Computed values

| Formula | Space group | Method | Remark | Result |
|---|---|---|---|---|
| Fe₂CoNi₅ | P2/m, #10 | DFT (PBEsol) | another spin order may be lower | net moment per formula unit 10.04 μB |
| CoSnO3 | P63mc | r2SCAN+U | the magnetic order is undecided | net magnetic moment 0.00 μB/formula unit |
| inverse Heusler Mn2CoGa | F-43m | HISS | doubtful: the run may have ended in a false, metastable or unconverged electronic or spin state | total magnetic moment 8.20 μB/formula unit |
| Rb₂Zn₃S₄ | Ibam, #72 | r2SCAN+rVV10 | - | total magnetic moment 0.00 μB/formula unit |
| Mn₆IrNi | P4/mmm, #123 | DFT-LDA | - | net moment 0.00 μB per formula unit |
| Li2In3Ge3 | Imm2 | r2SCAN meta-GGA | - | magnetic moment per formula unit 0.00 μB |
| Rb4Ca3F10 | I4/mmm | r2SCAN meta-GGA | - | net magnetic moment per formula unit 0.00 μB |
| Sr2V3O9 | P21 | r2SCAN+rVV10 | - | net magnetic moment 0.00 μB/formula unit |
| Hf₇O₁₀F₈ | P2₁/m, #11 | HSE06 hybrid DFT | - | net magnetic moment per formula unit 0.00 μB |
| CrPt₄NiP | P4/mmm, #123 | r2SCAN meta-GGA | another spin order may be lower | magnetic moment 3.31 μB per formula unit |
| LaCu2Ga2 | P4/nmm | r2SCAN+rVV10 | - | net moment 0.00 μB per formula unit |
| YBiO₂Br₂ | P4mm, #99 | r2SCAN meta-GGA | - | total spin moment 0.00 μB/formula unit |